[r²SCAN+rVV10] Ni8GaAs2 [Immm], (011) surface, no spin: electron work function = 4.7 eV
[r2SCAN meta-GGA] tetragonal Ba2SrB18(001) slab [#123], terminated by a half-occupied layer of Ba over B, 4 B, B and Ba: electron work function = 2.4 eV